Calculated properties

1. AlSb (110)/AgGaTe<sub>2</sub> (110), fit 3: r2SCAN+rVV10 with HSE06 band edges (remark: this method missed its lab check) VBO (AlSb − AgGaTe<sub>2</sub>) 0.13 eV, CBO (AlSb − AgGaTe<sub>2</sub>) 0.63 eV
2. Cmc21 SrBi2Ta2O9(100) on R-3 La4Ti3O12(10-14): r2SCAN+rVV10 with HSE06 band edges VBO (SrBi<sub>2</sub>Ta<sub>2</sub>O<sub>9</sub> − La<sub>4</sub>Ti<sub>3</sub>O<sub>12</sub>) 0.0279 eV, CBO (SrBi<sub>2</sub>Ta<sub>2</sub>O<sub>9</sub> − La<sub>4</sub>Ti<sub>3</sub>O<sub>12</sub>) -0.732 eV
3. Ba<sub>2</sub>ZnN<sub>2</sub> (110)/TiO<sub>2</sub> (110) (P4<sub>2</sub>/mnm): r2SCAN+rVV10 with HSE06 band edges VBO (Ba<sub>2</sub>ZnN<sub>2</sub> − TiO<sub>2</sub>) 2.51 eV, CBO (Ba<sub>2</sub>ZnN<sub>2</sub> − TiO<sub>2</sub>) 0.323 eV
4. SrTe (100)/SrCaSi (100): r2SCAN+rVV10 with HSE06 band edges VBO (SrTe − SrCaSi) -1.65 eV, CBO (SrTe − SrCaSi) -0.289 eV
5. Ca<sub>3</sub>WO<sub>6</sub> (010)/P (010): r2SCAN+rVV10 with HSE06 band edges VBO (Ca<sub>3</sub>WO<sub>6</sub> − P) -4.37 eV, CBO (Ca<sub>3</sub>WO<sub>6</sub> − P) -0.139 eV
6. Ba<sub>3</sub>GeO (010)/Y<sub>2</sub>MoO<sub>6</sub> (100): r2SCAN+rVV10 with HSE06 band edges VBO (Ba<sub>3</sub>GeO − Y<sub>2</sub>MoO<sub>6</sub>) 2.83 eV, CBO (Ba<sub>3</sub>GeO − Y<sub>2</sub>MoO<sub>6</sub>) 0.08 eV
7. PbCl<sub>2</sub> (100)/BaSe (100): r2SCAN+rVV10 with HSE06 band edges VBO (PbCl<sub>2</sub> − BaSe) -0.93 eV
8. GeAsSe (001)/Ca<sub>3</sub>BiN (100): r2SCAN+rVV10 with HSE06 band edges VBO (GeAsSe − Ca<sub>3</sub>BiN) -1.65 eV
9. TiS<sub>3</sub> (001)/AgScSe<sub>2</sub> (10-10): r2SCAN+rVV10 with HSE06 band edges VBO (TiS<sub>3</sub> − AgScSe<sub>2</sub>) -0.07 eV, CBO (TiS<sub>3</sub> − AgScSe<sub>2</sub>) -0.33 eV
10. Fm-3m Li2S(110) on I4mm Pb2ZrTiO6(110) [perovskite (100)]: r2SCAN+rVV10 with HSE06 band edges VBO (Li<sub>2</sub>S − Pb<sub>2</sub>ZrTiO<sub>6</sub>) 0.744 eV
11. AlInP<sub>2</sub> (001) [zincblende (100)]/TiO<sub>2</sub> (100) (P4<sub>2</sub>/mnm): r2SCAN+rVV10 with HSE06 band edges VBO (AlInP<sub>2</sub> − TiO<sub>2</sub>) 2.32 eV, CBO (AlInP<sub>2</sub> − TiO<sub>2</sub>) 1.13 eV
12. cubic CdS (110)/CuAlTe<sub>2</sub> (110), fit 4: r2SCAN+rVV10 (remark: this method missed its lab check) VBO (CdS − CuAlTe<sub>2</sub>) -1.42 eV, CBO (CdS − CuAlTe<sub>2</sub>) -1.47 eV
13. LiOH (001)/cubic C (100): r2SCAN+rVV10 with HSE06 band edges VBO (LiOH − C) -0.31 eV, CBO (LiOH − C) 0.57 eV
14. BaMg<sub>2</sub>Sb<sub>2</sub> (0001)/SnNb<sub>2</sub>O<sub>6</sub> (100): r2SCAN+rVV10 with HSE06 band edges VBO (BaMg<sub>2</sub>Sb<sub>2</sub> − SnNb<sub>2</sub>O<sub>6</sub>) 1.57 eV, CBO (BaMg<sub>2</sub>Sb<sub>2</sub> − SnNb<sub>2</sub>O<sub>6</sub>) 0.25 eV
15. Cr<sub>2</sub>O<sub>3</sub> (01-12)/ZnO (10-10): r2SCAN+rVV10 with HSE06 band edges VBO (Cr<sub>2</sub>O<sub>3</sub> − ZnO) -0.144 eV, CBO (Cr<sub>2</sub>O<sub>3</sub> − ZnO) 1.88 eV
16. rhombohedral Al<sub>2</sub>O<sub>3</sub> (01-12)/YFeO<sub>3</sub> (110): r2SCAN+rVV10 with HSE06 band edges VBO (Al<sub>2</sub>O<sub>3</sub> − YFeO<sub>3</sub>) -1.01 eV, CBO (Al<sub>2</sub>O<sub>3</sub> − YFeO<sub>3</sub>) 3.55 eV
17. tetragonal ZrO<sub>2</sub> (001)/MgSiN<sub>2</sub> (010): r2SCAN+rVV10 with HSE06 band edges VBO (ZrO<sub>2</sub> − MgSiN<sub>2</sub>) -1.28 eV, CBO (ZrO<sub>2</sub> − MgSiN<sub>2</sub>) -1.17 eV
18. c-BN (110)/Bi<sub>12</sub>GeO<sub>20</sub> (110): r2SCAN+rVV10 with HSE06 band edges VBO (BN − Bi<sub>12</sub>GeO<sub>20</sub>) -0.01 eV
19. P-3m1 Ag2BaS2(0001) on F-43m InP(111)A, fit 2: r2SCAN+rVV10 with HSE06 band edges VBO (Ag<sub>2</sub>BaS<sub>2</sub> − InP) -0.472 eV, CBO (Ag<sub>2</sub>BaS<sub>2</sub> − InP) 0.133 eV
20. LaCuO<sub>2</sub> (01-12)/LiAlSi (100): r2SCAN+rVV10 with HSE06 band edges VBO (LaCuO<sub>2</sub> − LiAlSi) -2.60 eV, CBO (LaCuO<sub>2</sub> − LiAlSi) 0.76 eV
21. I41/a BaMoO4(101) on Fm-3m PbF2(111): r2SCAN+rVV10 with HSE06 band edges VBO (BaMoO<sub>4</sub> − PbF<sub>2</sub>) 0.0870 eV, CBO (BaMoO<sub>4</sub> − PbF<sub>2</sub>) 0.183 eV
22. Ba<sub>3</sub>P<sub>14</sub> (010)/NaI (100): r2SCAN+rVV10 with HSE06 band edges VBO (Ba<sub>3</sub>P<sub>14</sub> − NaI) 0.63 eV, CBO (Ba<sub>3</sub>P<sub>14</sub> − NaI) -1.40 eV
23. R-3m Sb2Te3(0001) on Fm-3m CaF2(111): r2SCAN+rVV10 with HSE06 band edges VBO (Sb<sub>2</sub>Te<sub>3</sub> − CaF<sub>2</sub>) 4.82 eV, CBO (Sb<sub>2</sub>Te<sub>3</sub> − CaF<sub>2</sub>) -4.46 eV
24. Fm-3m Na2Se(111) on P63/mmc WSe2(0001): r2SCAN+rVV10 with HSE06 band edges VBO (Na<sub>2</sub>Se − WSe<sub>2</sub>) -0.0539 eV, CBO (Na<sub>2</sub>Se − WSe<sub>2</sub>) 1.48 eV
25. Cmc21 K2S3(010) on Fm-3m MnSe(100): r2SCAN+rVV10 with HSE06 band edges VBO (K<sub>2</sub>S<sub>3</sub> − MnSe) -1.39 eV, CBO (K<sub>2</sub>S<sub>3</sub> − MnSe) -1.22 eV
26. C2/c Y2GeO5(10-1) on R-3m SrNiF6(10-10): r2SCAN+rVV10 with HSE06 band edges VBO (Y<sub>2</sub>GeO<sub>5</sub> − SrNiF<sub>6</sub>) 2.46 eV, CBO (Y<sub>2</sub>GeO<sub>5</sub> − SrNiF<sub>6</sub>) 4.49 eV
27. SnF<sub>3</sub> (110)/NdPdBi (110): r2SCAN+rVV10 with HSE06 band edges (remark: 4f levels left out) VBO (SnF<sub>3</sub> − NdPdBi) -3.05 eV, CBO (SnF<sub>3</sub> − NdPdBi) 0.707 eV
28. Gd<sub>3</sub>NbO<sub>7</sub> (010)/ferroelectric orthorhombic ZrO<sub>2</sub> (100): r2SCAN+rVV10 with HSE06 band edges (remark: 4f levels left out) VBO (Gd<sub>3</sub>NbO<sub>7</sub> − ZrO<sub>2</sub>) 1.86 eV, CBO (Gd<sub>3</sub>NbO<sub>7</sub> − ZrO<sub>2</sub>) 0.62 eV
29. Ga<sub>2</sub>AsP (112) [zincblende (110)]/CuAlSe<sub>2</sub> (110), fit 2: r2SCAN+rVV10 with HSE06 band edges (remark: not checked against measurements) VBO (Ga<sub>2</sub>AsP − CuAlSe<sub>2</sub>) 0.50 eV, CBO (Ga<sub>2</sub>AsP − CuAlSe<sub>2</sub>) -0.05 eV
30. RbSmSe<sub>2</sub> (0001)/hexagonal BN (0001): r2SCAN+rVV10 with HSE06 band edges (remark: 4f levels left out) VBO (RbSmSe<sub>2</sub> − BN) 4.38 eV, CBO (RbSmSe<sub>2</sub> − BN) 1.38 eV
31. rhombohedral Ga<sub>2</sub>O<sub>3</sub> (10-11)/MgGeO<sub>3</sub> (110): r2SCAN+rVV10 with HSE06 band edges VBO (Ga<sub>2</sub>O<sub>3</sub> − MgGeO<sub>3</sub>) -0.15 eV, CBO (Ga<sub>2</sub>O<sub>3</sub> − MgGeO<sub>3</sub>) -0.11 eV
32. Sb<sub>2</sub>Se<sub>3</sub> (100)/XeF<sub>4</sub> (10-2): r2SCAN+rVV10 with HSE06 band edges VBO (Sb<sub>2</sub>Se<sub>3</sub> − XeF<sub>4</sub>) 1.83 eV, CBO (Sb<sub>2</sub>Se<sub>3</sub> − XeF<sub>4</sub>) -1.48 eV